According to PET-OMat-S (machine-learned potential), orthorhombic BaMgCdGe2 (F222, orthorhombic) has a cell volume V of 510.3 Å³ and a number of formula units Z of 4.